Calculated properties

With LDA, we obtain for Al1 P1 S4 [I222] (remark: doubtful: it relaxed to a cell whose proportions differ from the given one's by over 8%) a unit cell volume of 265.9 Å³ and a number of atoms in the cell of 12.